Computed values

[r2SCAN+rVV10] skippenite (Bi2TeSe2): average Bader charge of Bi = 1.00 e, average Bader charge of Te = -0.69 e, average Bader charge of Se = -0.65 e
[r2SCAN+rVV10] monoclinic PaIn2LiSe4 (P2/m): average Bader charge of Li = 0.90 e, average Bader charge of In = 0.64 e, average Bader charge of Pa = 2.10 e, average Bader charge of Se = -1.07 e